Computed values

orthorhombic Rh4LiSn7 (Imma, No. 74), well-separated dopants
functional: r2SCAN
closest separation of the Li atom pair: 4.756 Å